Simulation summary

rev-vdW-DF2 predicts that AlMgSr (space group P4/nmm, no. 129) has a volume of the unit cell (Z = 2) of 174.0 Å³.

MS-PBEl predicts that AlIr4Nb2Ti (space group R-3m, no. 166) has a volume of the unit cell (hexagonal axes) of 366.6 Å³, a number of formula units Z of 3 and a volume per atom of 15.28 Å³.

PET-OMat-S+D3(BJ) (machine-learned potential) predicts that Ga3Hg3I3SeTe2 (space group P31m, no. 157) has a volume of the unit cell (Z = 1) of 381.0 Å³ and a volume per atom of 31.75 Å³.

vdW-DF2 gives CdSe2Zn (space group R3m, no. 160) a volume of the unit cell (hexagonal axes) of 338.7 Å³, a number of formula units Z of 3 and a volume per atom of 28.23 Å³.

PET-OMat-S (machine-learned potential) gives CoLiNi2 (space group P4/mmm, no. 123) a volume of the unit cell (4 atoms) of 45.03 Å³.

PET-OMat-S (machine-learned potential) predicts that InAl5P3Sb3 (space group P3m1) has a volume of the unit cell (Z = 1) of 313.0 Å³.

r2SCAN+rVV10 predicts that BiIn2Li2Sb (space group P4/nmm, no. 129) has a volume of the unit cell of 332.6 Å³ and a number of atoms in the cell of 12.

r2SCAN+D3 gives GdFe3(BO3)4 (space group R32) a volume of the unit cell (hexagonal axes) of 597.6 Å³ and a number of formula units Z of 3.